Calculated properties

Calculations on MnWB2 [Amm2, no. 38] with revPBE (remark: other calculations of this phase find no net moment) yield a net magnetic moment of 2.02 μB per formula unit.